DFT results

According to DFT (PBE), ordered Ba₀.₂₅Ca₀.₇₅S (space group Pm3̄m) has a cell volume per atom of 26 A^3/atom.
At the r2SCAN meta-GGA level, cobalt dioxide (CoO₂) (space group I4/m) shows a shear modulus μ of 53 GPa and a Young modulus of 143 GPa.
At the rev-vdW-DF2 level, Si₃I₄Cl₄ (space group C2) shows a crystallographic density D_x of 3.07 g cm⁻³.
At the DFT-LDA level, a sheet of PtSSe (two layers, turned 180°, S over Pt) shows a computed lowest direct bandgap of 1.104 eV.
According to r2SCAN meta-GGA, In₈NiZr₂ (space group P4/mmm) has a cell volume per atom of 22 A^3/atom.
According to r2SCAN meta-GGA, Mn₃Li₂N₃ (space group Pmmn) has a maximum on-site magnetic moment of 3.30 Bohr magnetons, a volume magnetization μ_0M of 0.00 T, a magnitude of the spin polarization at the Fermi level of 0.0 % and a lowest energy among non-FM spin configurations, referenced to FM of -414 meV per magnetic atom.
According to r2SCAN meta-GGA, Cu₂Co₁₅Th₂ (space group R3̄m) has a net magnetization of 1.3 μB per atom.
According to r2SCAN+rVV10, Cr₂CsS₂F (space group P4/mmm) has a net magnetization of 0.0 μB per atom.
According to PW91, TiRh (space group P4/mmm) has an average DOS within approximately ±0.2 eV of the Fermi level of 1.264 states/eV per atom and a ⟨v_F⟩ of 3.514 10⁵ m/s.
At the DFT (PBEsol) level, Ru₂CaSi₂ (space group I4/mmm) shows a ρ(300 K) of 19 μΩ cm.
At the r2SCAN meta-GGA level, Al₄CoMn (space group F222) shows a maximum on-site magnetic moment of 0.84 Bohr magnetons and a volume magnetization μ_0M of 0.00 T.
According to r2SCAN meta-GGA, LaNi3Al2 (space group P6/mmm) has a crystallographic density D_x of 6.54 g cm⁻³, a cohesive energy of 4.69 eV atom⁻¹ and a N(E_F) of 0.53 per eV per atom.
According to r2SCAN meta-GGA, SnPd₂Ca₂ (space group Fdd2) has a cell volume per atom of 23 A^3/atom.
According to r2SCAN meta-GGA, MnZrNaH₆ (space group P6₃mc) has a net magnetization of 0.0 μB per atom.
According to r2SCAN meta-GGA, NiCoUSi₂ (space group P4/nmm) has a formation enthalpy of -0.7 eV atom⁻¹.
According to DFT (PBE), PdRb₂C₂ (space group P3̄m1) has an incompressibility of 31 GPa.